r²SCAN+rVV10 gives Cs3SnTe3 [C2/c] a shear modulus of 8 GPa and a Young modulus of 20 GPa. r²SCAN predicts that MnNi6Ge [P4/mmm] has a shear modulus of 91.6 GPa, a Young modulus of 238 GPa, a Poisson's coefficient ν of 0.30, a theoretical density of 8.95 g/cc, a bulk modulus of 197 GPa and a universal anisotropic index of 0.98. r²SCAN predicts that PdAu6Zn [I4/mmm] has a shear modulus of 19.4 GPa, a Young modulus of 55.9 GPa, a Poisson's coefficient ν of 0.44, a theoretical density of 16.8 g/cc, a bulk modulus of 149 GPa and a universal anisotropic index of 1.6. r²SCAN gives V4Pd5 [I4/mmm] a shear modulus of 67.9 GPa, a Young modulus of 179 GPa, a Poisson's coefficient ν of 0.32, a theoretical density of 9.40 g/cc, a bulk modulus of 165 GPa and a universal anisotropic index of 0.97. r²SCAN+D4 predicts that Y2C electride [R-3m] has a shear modulus of 33 GPa and a Young modulus of 85 GPa. r²SCAN+U gives NiCoTeO6 [P42nm] a shear modulus of 100 GPa, a Young modulus of 257 GPa, a Poisson's coefficient ν of 0.28, a theoretical density of 6.27 g/cc, a bulk modulus of 193 GPa and a universal anisotropic index of 1.1. r²SCAN gives Nb2CuAl3 [R-3m] a shear modulus of 126 GPa, a Young modulus of 301 GPa, a Poisson's coefficient ν of 0.19, a theoretical density of 6.06 g/cc, a bulk modulus of 163 GPa and a universal anisotropic index of 0.01. r²SCAN gives LaMg6In4 [P-6m2] a shear modulus of 17.6 GPa, a Young modulus of 46.9 GPa, a Poisson's coefficient ν of 0.33, a theoretical density of 4.56 g/cc, a bulk modulus of 46.5 GPa and a universal anisotropic index of 2.0. r²SCAN gives ZrPdAgZn [F-43m] a shear modulus of 18.5 GPa, a Young modulus of 53.1 GPa, a Poisson's coefficient ν of 0.43, a theoretical density of 9.07 g/cc, a bulk modulus of 136 GPa and a universal anisotropic index of 0.63. r²SCAN gives ScGe [Cmcm] a shear modulus of 64 GPa and a Young modulus of 157 GPa. r²SCAN predicts that Mg2Rh3Al [Cmmm] has a shear modulus of 84.2 GPa, a Young modulus of 213 GPa, a Poisson's coefficient ν of 0.27, a theoretical density of 7.52 g/cc, a bulk modulus of 152 GPa and a universal anisotropic index of 0.04. r²SCAN gives Ti3V2Si3 [P63/mcm] a shear modulus of 109 GPa, a Young modulus of 267 GPa, a Poisson's coefficient ν of 0.22, a theoretical density of 4.79 g/cc, a bulk modulus of 161 GPa and a universal anisotropic index of 0.27. r²SCAN gives TlCu4S3 [P4/mmm] a shear modulus of 18.0 GPa, a Young modulus of 48.7 GPa, a Poisson's coefficient ν of 0.35, a theoretical density of 6.58 g/cc, a bulk modulus of 55.7 GPa and a universal anisotropic index of 0.60. r²SCAN+U+rVV10 predicts that Li4Cr5F30 [P-1] has a shear modulus of 19 GPa and a Young modulus of 46 GPa. r²SCAN predicts that monoclinic Li2ZrO3 [C2/c] has a shear modulus of 59 GPa and a Young modulus of 150 GPa. r²SCAN gives TmNiP [P63/mmc] a shear modulus of 71.1 GPa, a Young modulus of 182 GPa, a Poisson's coefficient ν of 0.28, a theoretical density of 8.88 g/cc, a bulk modulus of 134 GPa and a universal anisotropic index of 0.25. r²SCAN predicts that Ca2IrZn2 [C2/m] has a shear modulus of 21.1 GPa, a Young modulus of 55.5 GPa, a Poisson's coefficient ν of 0.31, a theoretical density of 5.98 g/cc, a bulk modulus of 49.2 GPa and a universal anisotropic index of 0.75. r²SCAN gives CoNi2InN [P4/mmm] a shear modulus of 69.2 GPa, a Young modulus of 186 GPa, a Poisson's coefficient ν of 0.34, a theoretical density of 8.97 g/cc, a bulk modulus of 198 GPa and a universal anisotropic index of 0.19. r²SCAN predicts that Pd7BiTe2 [I4/mmm] has a shear modulus of 19.0 GPa, a Young modulus of 54.2 GPa, a Poisson's coefficient ν of 0.43, a theoretical density of 10.6 g/cc, a bulk modulus of 122 GPa and a universal anisotropic index of 3.7. r²SCAN gives Mg5In3 [Fmmm] a shear modulus of 21 GPa and a Young modulus of 54 GPa. r²SCAN predicts that LaTa2Ge2 [I4/mmm] has a shear modulus of 61.0 GPa, a Young modulus of 158 GPa, a Poisson's coefficient ν of 0.29, a theoretical density of 10.4 g/cc, a bulk modulus of 126 GPa and a universal anisotropic index of 3.8. r²SCAN predicts that YNiAl4 [Cmcm] has a shear modulus of 66.8 GPa, a Young modulus of 164 GPa, a Poisson's coefficient ν of 0.23, a theoretical density of 4.15 g/cc, a bulk modulus of 99.8 GPa and a universal anisotropic index of 0.29. r²SCAN predicts that BaCaPdO3 [C2/m] has a shear modulus of 51.4 GPa, a Young modulus of 133 GPa, a Poisson's coefficient ν of 0.29, a theoretical density of 6.03 g/cc, a bulk modulus of 102 GPa and a universal anisotropic index of 1.1. r²SCAN gives SrLaPd5Ge2 [P4/mmm] a shear modulus of 22.8 GPa, a Young modulus of 63.4 GPa, a Poisson's coefficient ν of 0.39, a theoretical density of 8.64 g/cc, a bulk modulus of 93.2 GPa and a universal anisotropic index of 0.70.